[DFT (r2SCAN)] ZrAl2Ge (I4/mmm): absolute value of the nuclear quadrupole coupling constant of aluminum = 1.47 MHz, highest zero-field quadrupole resonance frequency of the Al nuclei = 0.441 MHz, V_zz(Ge) = 17.1 ×10²¹ V/m², (V_xx − V_yy)/V_zz at the Ge site = 0.00, absolute value of the nuclear quadrupole coupling constant of germanium = 81.1 MHz, highest zero-field quadrupole resonance frequency of the Ge nuclei = 13.5 MHz
[DFT (r2SCAN)] MgRu2Sb2 (I4/mmm): absolute value of the nuclear quadrupole coupling constant of ruthenium = 4.53 MHz, highest zero-field quadrupole resonance frequency of the Ru nuclei = 1.36 MHz, V_zz(Sb) = 8.58 ×10²¹ V/m², (V_xx − V_yy)/V_zz at the Sb site = 0.00, absolute value of the nuclear quadrupole coupling constant of antimony = 113 MHz, highest zero-field quadrupole resonance frequency of the Sb nuclei = 33.8 MHz
[r2SCAN+U+rVV10] CsKCoCl4 (P21/m): absolute value of the nuclear quadrupole coupling constant of potassium = 1.90 MHz, highest zero-field quadrupole resonance frequency of the K nuclei = 1.08 MHz, V_zz(Co) = 0.80 ×10²¹ V/m², (V_xx − V_yy)/V_zz at the Co site = 0.50, absolute value of the nuclear quadrupole coupling constant of cobalt = 8.13 MHz, highest zero-field quadrupole resonance frequency of the Co nuclei = 1.70 MHz
[DFT (r2SCAN)] SrEuSi (Pnma): absolute value of the nuclear quadrupole coupling constant of europium = 118 MHz, highest zero-field quadrupole resonance frequency of the Eu nuclei = 34.8 MHz, V_zz(Si) = 0.65 ×10²¹ V/m², (V_xx − V_yy)/V_zz at the Si site = 0.02
[DFT (r2SCAN)] SrRu2O6 (P63/mcm): absolute value of the nuclear quadrupole coupling constant of ruthenium = 53.8 MHz, highest zero-field quadrupole resonance frequency of the Ru nuclei = 16.2 MHz, V_zz(O) = -4.11 ×10²¹ V/m², (V_xx − V_yy)/V_zz at the O site = 0.89, absolute value of the nuclear quadrupole coupling constant of oxygen = 2.55 MHz, highest zero-field quadrupole resonance frequency of the O nuclei = 0.685 MHz
[DFT (r2SCAN)] NaPt2Ga2 (P4/mbm): absolute value of the nuclear quadrupole coupling constant of gallium = 15.5 MHz, highest zero-field quadrupole resonance frequency of the Ga nuclei = 7.74 MHz
[DFT (r2SCAN)] Ti8MnAl2 (Immm): absolute value of the nuclear quadrupole coupling constant of aluminum = 2.92 MHz, highest zero-field quadrupole resonance frequency of the Al nuclei = 0.809 MHz
[DFT (r2SCAN)] AuHfN (I4/mmm): absolute value of the nuclear quadrupole coupling constant of nitrogen = 0.424 MHz, highest zero-field quadrupole resonance frequency of the N nuclei = 0.318 MHz
[DFT (r2SCAN)] Sr2Ni4ZnAs3 (P-4m2): absolute value of the nuclear quadrupole coupling constant of zinc = 6.56 MHz, highest zero-field quadrupole resonance frequency of the Zn nuclei = 1.97 MHz
[DFT (r2SCAN)] BaScGa2 (P4/mmm): absolute value of the nuclear quadrupole coupling constant of scandium = 18.6 MHz, highest zero-field quadrupole resonance frequency of the Sc nuclei = 3.98 MHz, V_zz(Ga) = -1.85 ×10²¹ V/m², (V_xx − V_yy)/V_zz at the Ga site = 0.00, absolute value of the nuclear quadrupole coupling constant of gallium = 7.65 MHz, highest zero-field quadrupole resonance frequency of the Ga nuclei = 3.83 MHz
[DFT (r2SCAN)] SrCu2ZnGa (Imm2): absolute value of the nuclear quadrupole coupling constant of zinc = 8.20 MHz, highest zero-field quadrupole resonance frequency of the Zn nuclei = 2.45 MHz, V_zz(Ga) = -2.24 ×10²¹ V/m², (V_xx − V_yy)/V_zz at the Ga site = 0.76, absolute value of the nuclear quadrupole coupling constant of gallium = 9.28 MHz, highest zero-field quadrupole resonance frequency of the Ga nuclei = 5.06 MHz
[r2SCAN+rVV10] cobalt monosulfide (P4/nmm): absolute value of the nuclear quadrupole coupling constant of sulfur = 4.11 MHz, highest zero-field quadrupole resonance frequency of the S nuclei = 2.06 MHz
[DFT (r2SCAN)] HfPd14Zn (P4/mmm): absolute value of the nuclear quadrupole coupling constant of zinc = 0.771 MHz, highest zero-field quadrupole resonance frequency of the Zn nuclei = 0.231 MHz
[r2SCAN+rVV10] C11H13ClN2O (P-1): absolute value of the nuclear quadrupole coupling constant of chlorine = 10.1 MHz, highest zero-field quadrupole resonance frequency of the Cl nuclei = 5.16 MHz
[DFT (r2SCAN)] BaCu2Zn9 (I41/amd): absolute value of the nuclear quadrupole coupling constant of copper = 12.7 MHz, highest zero-field quadrupole resonance frequency of the Cu nuclei = 6.57 MHz
[r2SCAN+U] NaSr2CrF8 (P21/c): absolute value of the nuclear quadrupole coupling constant of chromium = 4.51 MHz, highest zero-field quadrupole resonance frequency of the Cr nuclei = 2.55 MHz
[r2SCAN+U] Na2VSiO4(CO3) (P21/m): absolute value of the nuclear quadrupole coupling constant of vanadium = 9.39 MHz, highest zero-field quadrupole resonance frequency of the V nuclei = 1.94 MHz, V_zz(Si) = -2.89 ×10²¹ V/m², (V_xx − V_yy)/V_zz at the Si site = 0.53, V_zz(C) = 2.88 ×10²¹ V/m², (V_xx − V_yy)/V_zz at the C site = 0.37
[DFT (r2SCAN)] HfMoAg (P4/nmm): absolute value of the nuclear quadrupole coupling constant of molybdenum = 0.445 MHz, highest zero-field quadrupole resonance frequency of the Mo nuclei = 0.133 MHz, V_zz(Ag) = -3.86 ×10²¹ V/m², (V_xx − V_yy)/V_zz at the Ag site = 0.00
[DFT (r2SCAN)] Ba2Mg4InSi3 (P-4m2): absolute value of the nuclear quadrupole coupling constant of indium = 435 MHz, highest zero-field quadrupole resonance frequency of the In nuclei = 72.5 MHz
[r2SCAN+rVV10] SbAsTeSe2 (R3m): absolute value of the nuclear quadrupole coupling constant of arsenic = 1.54 MHz, highest zero-field quadrupole resonance frequency of the As nuclei = 0.772 MHz, V_zz(Te) = -9.66 ×10²¹ V/m², (V_xx − V_yy)/V_zz at the Te site = 0.00
[DFT (r2SCAN)] Rb2CaThO4 (P2/m): absolute value of the nuclear quadrupole coupling constant of thorium = 4085 MHz, highest zero-field quadrupole resonance frequency of the Th nuclei = 1220 MHz
[r2SCAN+U] K2CuPu3O12 (P-1): absolute value of the nuclear quadrupole coupling constant of copper = 52.2 MHz, highest zero-field quadrupole resonance frequency of the Cu nuclei = 26.3 MHz
[DFT (r2SCAN)] Sr2Pd6AsTe (Pmmn): absolute value of the nuclear quadrupole coupling constant of arsenic = 22.5 MHz, highest zero-field quadrupole resonance frequency of the As nuclei = 12.7 MHz, V_zz(Te) = 11.8 ×10²¹ V/m², (V_xx − V_yy)/V_zz at the Te site = 0.93
[DFT (r2SCAN)] ZrTaV2Ge2 (P4mm): absolute value of the nuclear quadrupole coupling constant of tantalum = 1162 MHz, highest zero-field quadrupole resonance frequency of the Ta nuclei = 249 MHz, V_zz(V) = 1.05 ×10²¹ V/m², (V_xx − V_yy)/V_zz at the V site = 0.14, absolute value of the nuclear quadrupole coupling constant of vanadium = 1.31 MHz, highest zero-field quadrupole resonance frequency of the V nuclei = 0.281 MHz
[DFT (r2SCAN)] Ca2HoTaO6 (P21/c): absolute value of the nuclear quadrupole coupling constant of tantalum = 484 MHz, highest zero-field quadrupole resonance frequency of the Ta nuclei = 93.1 MHz
[DFT (r2SCAN)] SrCaAu2Zn2 (P-3m1): absolute value of the nuclear quadrupole coupling constant of calcium = 0.672 MHz, highest zero-field quadrupole resonance frequency of the Ca nuclei = 0.144 MHz, V_zz(Zn) = 8.10 ×10²¹ V/m², (V_xx − V_yy)/V_zz at the Zn site = 0.00, absolute value of the nuclear quadrupole coupling constant of zinc = 23.9 MHz, highest zero-field quadrupole resonance frequency of the Zn nuclei = 7.16 MHz
[DFT (r2SCAN)] La4Cu3O4S4 (I-42m): absolute value of the nuclear quadrupole coupling constant of sulfur = 8.52 MHz, highest zero-field quadrupole resonance frequency of the S nuclei = 4.49 MHz
[r2SCAN+rVV10] CsRb2CaCl5 (Immm): absolute value of the nuclear quadrupole coupling constant of rubidium = 10.4 MHz, highest zero-field quadrupole resonance frequency of the Rb nuclei = 5.22 MHz, V_zz(Ca) = 0.64 ×10²¹ V/m², (V_xx − V_yy)/V_zz at the Ca site = 0.55, absolute value of the nuclear quadrupole coupling constant of calcium = 0.634 MHz, highest zero-field quadrupole resonance frequency of the Ca nuclei = 0.132 MHz
[DFT (r2SCAN)] BaPd2Al3 (Cmcm): absolute value of the nuclear quadrupole coupling constant of palladium = 97.6 MHz, highest zero-field quadrupole resonance frequency of the Pd nuclei = 28.7 MHz
[DFT (r2SCAN)] RbNbV2O8 (Pnma): absolute value of the nuclear quadrupole coupling constant of niobium = 15.5 MHz, highest zero-field quadrupole resonance frequency of the Nb nuclei = 2.55 MHz
[r2SCAN+rVV10] Cu2Ga2Te3S (C2): absolute value of the nuclear quadrupole coupling constant of gallium = 3.50 MHz, highest zero-field quadrupole resonance frequency of the Ga nuclei = 1.96 MHz, V_zz(S) = -6.78 ×10²¹ V/m², (V_xx − V_yy)/V_zz at the S site = 0.90, absolute value of the nuclear quadrupole coupling constant of sulfur = 11.4 MHz, highest zero-field quadrupole resonance frequency of the S nuclei = 6.41 MHz
[DFT (r2SCAN)] Sc2MgCrC (P4/mmm): absolute value of the nuclear quadrupole coupling constant of magnesium = 1.28 MHz, highest zero-field quadrupole resonance frequency of the Mg nuclei = 0.384 MHz, V_zz(Cr) = -12.2 ×10²¹ V/m², (V_xx − V_yy)/V_zz at the Cr site = 0.00, absolute value of the nuclear quadrupole coupling constant of chromium = 44.1 MHz, highest zero-field quadrupole resonance frequency of the Cr nuclei = 22.0 MHz